| formula | symmetry | system | functional | remark | result |
|---|---|---|---|---|---|
| monoclinic In$_2$Se$_5$ | Cc | -2% uniaxial strain parallel to [100] | HLE16 | - | directionally averaged hole effective mass (harmonic mean) 1.998 m0 |
| zinc-blende InP | - | Zn$_\text{i}$, optimal growth conditions for forming the defect | r²SCAN+rVV10 with HSE06 band edges | further charges may be stable | formation energy at the VBM for charge state +2 -0.05 eV |
| tetragonal BaYIn$_2$ | P4/mmm | - | r²SCAN | - | ω$_p$ 4.12 eV; root-mean-square Fermi velocity 5.83 ×10⁵ m/s; figure of merit ρ$_{0λ}$ 18.5 ×10⁻¹⁶ Ω m²; ω$_p$,min 3.12 eV; max. plasma freq. 4.54 eV; product of resistivity and electron mean free path along the most favourable axis 15.4 ×10⁻¹⁶ Ω m² |
| rhombohedral ordered Hf$_{0.5}$Ti$_{0.5}$F$_3$ | R$\bar{3}$m | - | HSE | - | theoretical smallest direct gap 2.75 eV; theoretical band gap with SOC 2.58 eV |